Simulation summary

DFT-r2SCAN run on AgAu3Sn2Ti2Te8 (C2) finished: heat of formation = -0.24 eV atom⁻¹
DFT-r2SCAN run on HfFe4Ag (F-43m, no. 216) finished: bare intraband plasma frequency ħω_p = 3.54 eV, lowest volume plasmon energy E_p = 13.45 eV, Q_LSP (−ε′/ε″) at 633 nm = 0.29, solar energy absorption of an opaque layer = 37 %, daylight transmittance of a 10 nm film = 23 %, ⟨ε_2^inter⟩ (800–2500 nm) = 56
DFT-HSE06 run on rutile niobium dioxide, fixed MoO2 cell finished: computed band gap = 0.00 eV; vs expt.: unstrained NbO2 (I41/a): band gap 0.88 eV
DFT-HSE06 run on MgZrPd2 (P63/mmc, no. 194) (remark: without LO-TO splitting) finished: highest-frequency Γ mode without LO–TO splitting = 314 1/cm